Computed values

compound & space group & theory & result \\
\hline
tetragonal ZrPd$_4$Au$_3$ & I4/mmm, #139 & r²SCAN & unscreened Drude plasma energy 3.48 eV; smallest principal value of unscreened ħω_p 3.23 eV; opaque-surface solar absorptance α$_{sol}$ 40 %; visible light transmittance of a 10 nm film 14 %; width of the photon-energy range with hyperbolic dispersion 0.00 eV; average imaginary part of the interband relative permittivity (800–2500 nm) 37 \\
orthorhombic Mg$_5$RhAu$_6$ & Immm, #71 & r²SCAN & unscreened Drude plasma energy 5.45 eV; smallest principal value of unscreened ħω_p 4.88 eV; −ε$_1$/ε$_2$ at 633 nm 0.72; opaque-surface solar absorptance α$_{sol}$ 26 %; visible light transmittance of a 10 nm film 21 %; width of the photon-energy range with hyperbolic dispersion 0.00 eV \\
tetragonal LaCu$_2$Sn$_2$ & I4/mmm, #139 & r²SCAN & unscreened Drude plasma energy 4.88 eV; smallest principal value of unscreened ħω_p 4.74 eV; lowest bulk plasmon energy 13.20 eV; opaque-surface solar absorptance α$_{sol}$ 45 %; visible light transmittance of a 10 nm film 26 %; width of the photon-energy range with hyperbolic dispersion 0.00 eV \\
tetragonal Ti$_2$Ni$_2$PdPtAl$_2$ & P$\bar{4}$m2, #115 & r²SCAN & unscreened Drude plasma energy 4.04 eV; lowest bulk plasmon energy 15.77 eV; opaque-surface solar absorptance α$_{sol}$ 47 %; visible light transmittance of a 10 nm film 26 %; width of the photon-energy range with hyperbolic dispersion 0.00 eV; average imaginary part of the interband relative permittivity (800–2500 nm) 28 \\
Hf2TiAgC & P4/mmm & r²SCAN & unscreened Drude plasma energy 3.09 eV; lowest bulk plasmon energy 15.54 eV; opaque-surface solar absorptance α$_{sol}$ 52 %; visible light transmittance of a 10 nm film 25 %; width of the photon-energy range with hyperbolic dispersion 0.00 eV; average imaginary part of the interband relative permittivity (800–2500 nm) 17 \\
rhombohedral Mg$_2$Pd$_3$P & R$\bar{3}$m, #166 & r²SCAN & unscreened Drude plasma energy 5.19 eV; smallest principal value of unscreened ħω_p 4.44 eV; lowest bulk plasmon energy 13.23 eV; −ε$_1$/ε$_2$ at 633 nm 0.47; opaque-surface solar absorptance α$_{sol}$ 41 %; visible light transmittance of a 10 nm film 30 % \\
hexagonal SrInGe & P6$_3$/mmc, #194 & r²SCAN & unscreened Drude plasma energy 2.10 eV; smallest principal value of unscreened ħω_p 1.73 eV; lowest bulk plasmon energy 11.95 eV; opaque-surface solar absorptance α$_{sol}$ 50 %; visible light transmittance of a 10 nm film 22 %; width of the photon-energy range with hyperbolic dispersion 0.00 eV \\
Y3SbAs2 & P-3m1 & r2SCAN+rVV10 & unscreened Drude plasma energy 2.23 eV; smallest principal value of unscreened ħω_p 2.13 eV; lowest bulk plasmon energy 15.92 eV; opaque-surface solar absorptance α$_{sol}$ 62 %; visible light transmittance of a 10 nm film 35 %; width of the photon-energy range with hyperbolic dispersion 0.00 eV \\
La4AgGeO & Cmcm & r²SCAN & unscreened Drude plasma energy 1.85 eV; smallest principal value of unscreened ħω_p 1.70 eV; lowest bulk plasmon energy 11.39 eV; −ε$_1$/ε$_2$ at 633 nm 0.20; opaque-surface solar absorptance α$_{sol}$ 48 %; visible light transmittance of a 10 nm film 36 % \\
monoclinic YPd$_8$Zn$_2$ & C2/m, #12 & r²SCAN & unscreened Drude plasma energy 3.53 eV; smallest principal value of unscreened ħω_p 3.11 eV; −ε$_1$/ε$_2$ at 633 nm 0.17; opaque-surface solar absorptance α$_{sol}$ 39 %; visible light transmittance of a 10 nm film 22 %; width of the photon-energy range with hyperbolic dispersion 0.00 eV \\
cubic ScCoPtAl & F$\bar{4}$3m, #216 & r²SCAN & unscreened Drude plasma energy 4.10 eV; lowest bulk plasmon energy 15.42 eV; opaque-surface solar absorptance α$_{sol}$ 49 %; visible light transmittance of a 10 nm film 27 %; average imaginary part of the interband relative permittivity (800–2500 nm) 16 \\
monoclinic Ba$_2$Pd$_5$B$_4$ & C2/m, #12 & r²SCAN & unscreened Drude plasma energy 3.01 eV; smallest principal value of unscreened ħω_p 1.37 eV; lowest bulk plasmon energy 11.36 eV; opaque-surface solar absorptance α$_{sol}$ 53 %; visible light transmittance of a 10 nm film 31 %; width of the photon-energy range with hyperbolic dispersion 0.48 eV \\